First-principles data

compound & symmetry & method & formation energy from the elements [eV/atom] \\
\hline
SrPtIn intermetallic & #189 & r2SCAN & -0.85 \\